DFT results

- BaEuFe2O5 (P4/mmm): DFT (PBEsol) (remark: not the ground state) density of states within about 0.4 eV of the Fermi level 1.069 states/eV per atom, spin polarisation near the Fermi level 41.33 %, largest spin moment on one atom 6.298 μB
- TiNbPt₂Si₂ (titanium niobium platinum silicide) (Pmc2₁, No. 26), periodic 1/1 multilayer: DFT (r2SCAN) (remark: doubtful: the average over energy may be far from the value at the Fermi level itself, and can even change the other way) density of states within about 0.4 eV of the Fermi level 0.507 states/eV per atom
- Ba5Ga5Sn (P-6m2): AM05 density of states within about 0.4 eV of the Fermi level 0.400 states/eV per atom
- Zr₄Se₃Te₅ (Pm, No. 6): r2SCAN+D3(BJ) density of states within about 0.4 eV of the Fermi level 0.211 states/eV per atom
- A15 Nb₃Au, Nb-site Sb (SbNb), 2.08% Sb-doped: TM density of states within about 0.4 eV of the Fermi level 1.098 states/eV per atom
- intermetallic CrAu₁₂Ag₃ (P4/mmm, No. 123): BEEF-vdW density of states within about 0.4 eV of the Fermi level 0.340 states/eV per atom, spin polarisation near the Fermi level 4.83 %, largest spin moment on one atom 3.719 μB
- fcc gold, substitutional vanadium, substitution level 1/27: HLE17 density of states within about 0.4 eV of the Fermi level 0.336 states/eV per atom, spin polarisation near the Fermi level 19.90 %, largest spin moment on one atom 3.104 μB
- intermetallic Co₃Cu₃Al₈ (P1̄, No. 2): DFT (LDA) density of states within about 0.4 eV of the Fermi level 0.372 states/eV per atom
- intermetallic Ni₂Cu₇ (P6̄2m, No. 189), Cu-site Pd (PdCu) (13-fold site), 7.14% Pd-doped: optB88-vdW density of states within about 0.4 eV of the Fermi level 0.690 states/eV per atom
- YSi₃ (yttrium silicide) (I4/mmm, No. 139): AM05 density of states within about 0.4 eV of the Fermi level 0.367 states/eV per atom
- Mn₆Co₆WGe₅ (manganese cobalt tungsten germanide) (P6̄2m, No. 189), middle impurity pair: BEEF-vdW density of states within about 0.4 eV of the Fermi level 0.891 states/eV per atom, spin polarisation near the Fermi level -16.15 %, largest spin moment on one atom 2.705 μB
- Ta₂WMoP₄ (tantalum tungsten molybdenum phosphide) (P6̄m2, No. 187), Ta-site Nb (NbTa), substitution level 1/8: DFT (r2SCAN) density of states within about 0.4 eV of the Fermi level 0.411 states/eV per atom
- intermetallic IrCoNi₂Al₄ (Pmm2, No. 25): rMS-RPBEl density of states within about 0.4 eV of the Fermi level 0.458 states/eV per atom
- YCo₂Si (yttrium cobalt silicide) (Cmcm, No. 63): HSE12s density of states within about 0.4 eV of the Fermi level 0.366 states/eV per atom
- Hf₃Zr₂Ti₂N₇ (hafnium zirconium titanium nitride) (C2/m, No. 12), Ti-site Fe (FeTi), 25% Fe-doped: hybrid DFT (HSE06) density of states within about 0.4 eV of the Fermi level 0.246 states/eV per atom, spin polarisation near the Fermi level -3.49 %, net spin moment of the cell 4.049 μB, largest spin moment on one atom 3.430 μB
- D022 niobium trialuminide: rSCAN density of states within about 0.4 eV of the Fermi level 0.162 states/eV per atom